Computed values

Task: estimate the r2SCAN meta-GGA result for tetragonal Ir2NbTaSr (I-4m2).
Answer: hull distance 0.0 meV per atom, atomization energy per atom 6.60 eV per atom, N(E_F) 0.55 per eV per atom, Sommerfeld constant without mass enhancement 6.45 mJ/(mol K²), D_calc 11.64 g/cm3 and DFT+SOC formation energy -0.521 eV per atom

Task: estimate the r2SCAN meta-GGA result for Li2AgIn8 (P4/mmm).
Answer: hull distance 20 meV per atom, atomization energy per atom 2.44 eV per atom, N(E_F) 0.39 per eV per atom, Sommerfeld constant without mass enhancement 10.0 mJ/(mol K²) and D_calc 6.69 g/cm3

Task: estimate the r2SCAN meta-GGA result for tetragonal Pt9Rh2Co (P4/mmm).
Answer: hull distance 10 meV per atom, atomization energy per atom 5.62 eV per atom, N(E_F) 1.30 per eV per atom, Sommerfeld constant without mass enhancement 36.8 mJ/(mol K²), D_calc 18.92 g/cm3 and DFT+SOC formation energy -0.054 eV per atom

Task: estimate the r2SCAN meta-GGA result for cubic Ni4YCa (F-43m).
Answer: hull distance 29 meV per atom, atomization energy per atom 4.38 eV per atom, N(E_F) 0.96 per eV per atom, Sommerfeld constant without mass enhancement 13.56 mJ/(mol K²) and D_calc 6.71 g/cm3

Q: What does r2SCAN+U give for tetragonal bilayer Ruddlesden–Popper Ni2La3O7?
A: The hull distance is 14 meV per atom, the N(E_F) is 0.11 per eV per atom, the Sommerfeld constant without mass enhancement is 3.1 mJ/(mol K²) and the D_calc is 7.13 g/cm3.

Q: What does r2SCAN meta-GGA give for Rb2Au3Sn2 (P21/c)?
A: The hull distance is 33 meV per atom, the atomization energy per atom is 2.94 eV per atom, the N(E_F) is 0.32 per eV per atom, the Sommerfeld constant without mass enhancement is 5.32 mJ/(mol K²), the D_calc is 6.95 g/cm3 and the DFT+SOC formation energy is -0.320 eV per atom.

Task: estimate the r2SCAN meta-GGA result for orthorhombic Pt2Y3Si2 (Cmcm).
Answer: hull distance 7 meV per atom, atomization energy per atom 5.91 eV per atom, N(E_F) 0.57 per eV per atom, Sommerfeld constant without mass enhancement 9.31 mJ/(mol K²), D_calc 8.27 g/cm3 and DFT+SOC formation energy -1.185 eV per atom

Q: What does r2SCAN meta-GGA give for Sc2PdSi3 (Cm)?
A: The hull distance is 83 meV per atom, the atomization energy per atom is 5.11 eV per atom, the N(E_F) is 0.39 per eV per atom, the Sommerfeld constant without mass enhancement is 5.52 mJ/(mol K²) and the D_calc is 4.78 g/cm3.

Q: What does r2SCAN meta-GGA give for YGeS (P4/nmm)?
A: The hull distance is 66 meV per atom, the atomization energy per atom is 5.17 eV per atom, the N(E_F) is 0.30 per eV per atom, the Sommerfeld constant without mass enhancement is 2.13 mJ/(mol K²) and the D_calc is 5.12 g/cm3.

Task: estimate the r2SCAN+rVV10 result for monoclinic AsIF3 (Pc).
Answer: hull distance 45 meV per atom, atomization energy per atom 3.23 eV per atom, N(E_F) 0.09 per eV per atom, Sommerfeld constant without mass enhancement 1.10 mJ/(mol K²), D_calc 4.06 g/cm3 and DFT+SOC formation energy -1.792 eV per atom

Q: What does r2SCAN meta-GGA give for tetragonal Rh5MgLa2B2 (P4/mbm)?
A: The hull distance is 55 meV per atom, the atomization energy per atom is 5.58 eV per atom, the N(E_F) is 0.34 per eV per atom, the Sommerfeld constant without mass enhancement is 8.0 mJ/(mol K²) and the D_calc is 8.87 g/cm3.

Q: What does r2SCAN meta-GGA give for tetragonal Ag2EuSi2 (I4/mmm)?
A: The hull distance is 0.0 meV per atom, the atomization energy per atom is 3.83 eV per atom, the N(E_F) is 0.44 per eV per atom, the Sommerfeld constant without mass enhancement is 5.15 mJ/(mol K²) and the D_calc is 7.25 g/cm3.